* CdCl2-type cobalt chloride (space group R-3m, no. 166): PBE+U (remark: other calculations of this phase find no net moment) magnetic moment per formula unit 3.0 μB
* IrNaF6 (space group R-3m, no. 166): DFT-LDA (remark: another spin order may be lower) magnetic moment 2.0 μB/formula unit
* ScPt2Al (space group Fm-3m): r²SCAN total magnetic moment per formula unit 0.00 μB
* MoWMg2N4 (space group Pbcm, no. 57): r²SCAN net moment per formula unit 0.00 μB
* Mn2La2O3S2 (space group I4/mmm, no. 139): GGA-PBEsol (remark: not the ground state) total spin moment 7.71 μB/formula unit
* ReMgSr2O6 (space group Fm-3m, no. 225): GGA-PBEsol (remark: another spin order may be lower) magnetic moment 0.93 μB/formula unit
* Sn2Al2CuP5 (space group C2, no. 5): r²SCAN+rVV10 net magnetisation 0.00 μB per formula unit
* CaZr2S4 (space group C2/m): r²SCAN total spin moment 0.00 μB/formula unit
* AgNaRb2Br6 (space group I4/m, no. 87): r²SCAN+rVV10 net magnetic moment 0.00 μB/formula unit
* Ga4SrO7 (space group C2/c, no. 15): r²SCANh magnetic moment 0.00 μB/formula unit
* WTaNaO6 (space group Ima2, no. 46): r²SCAN magnetic moment 0.00 μB per formula unit
* NiHgRb2F6 (space group Fm-3m, no. 225): r²SCAN+U net magnetic moment 0.00 μB per formula unit
* SnNi2Te3 (space group P2_1, no. 4): r²SCAN total magnetic moment 0.00 μB/formula unit
* LiBa4Pu3O12 (space group C2/m): r²SCAN+U total magnetic moment 3.0 μB per formula unit
* CuCoV2Sc2 (space group P4/mmm, no. 123): WC (remark: another spin order may be lower) magnetic moment per formula unit 0.66 μB
* CuGeAsTe (space group Pca21): r²SCAN+rVV10 total spin moment 0.00 μB/formula unit
* CsLu4F13 (space group Cm): r²SCAN0 net moment 0.00 μB/formula unit
* BaSnS3 (space group Pnma): r²SCAN total spin moment 0.00 μB per formula unit
* NiCo3Hf2Si4 (space group P-4m2, no. 115): r²SCAN (remark: other calculations of this phase find no net moment) total spin moment 1.33 μB per formula unit
* Lu3Ti2Pt3 (space group P63/mcm): r²SCAN total spin moment per formula unit 2.66 μB
* C1b SnPtMn: r²SCAN+rVV10 total magnetic moment 3.82 μB per formula unit
* VSrP2O8 (space group C2/m, no. 12): rVV10 (remark: other calculations of this phase find no net moment) total magnetic moment 1.00 μB per formula unit
* ZrMg22Y6 (space group R3m, no. 160): r²SCAN (remark: the magnetic order is undecided) total spin moment 1.96 μB per formula unit
* MnGaSr2O5F (space group Pmmm, no. 47): r²SCAN (remark: not the ground state) total spin moment per formula unit 3.07 μB
* ZrAs2O5 (space group C2/c, no. 15): r²SCAN total magnetic moment 0.00 μB/formula unit
* PrBaKTeS2 (space group Cmcm, no. 63): r²SCAN+rVV10 (remark: 4f moments left out) total magnetic moment 0.00 μB per formula unit
* Ti3WO8 (space group Immm, no. 71): GGA-PBEsol (remark: another spin order may be lower) total magnetic moment 0.91 μB/formula unit
* Be3N (space group P6322): r²SCAN magnetic moment 0.00 μB per formula unit
* CaLiB10 (space group Cmmm, no. 65): r²SCAN magnetic moment 0.00 μB per formula unit
* CsRuO4(O2)Cl (space group P-1): r²SCAN (remark: the magnetic order is undecided) total magnetic moment 0.00 μB per formula unit
* BeBaCl4 (space group I-4, no. 82): r²SCAN+rVV10 total magnetic moment 0.00 μB/formula unit
* In15Ag16AsSe16S16 (space group C2, no. 5): r²SCAN net magnetisation per formula unit 0.00 Bohr magnetons